Calculated properties

CuMg14MnO16 [Pmmm] by r2SCAN+U → current spin polarization 100 %
TlCe2Se6 [Immm] by r2SCAN+rVV10 → current spin polarization 100 %
Cr₂Rb₃Cl₇ [#139] by r2SCAN+U+rVV10 → current spin polarization 100 %
VCr₂O₆ [#60] by r2SCAN+U → current spin polarization 100 %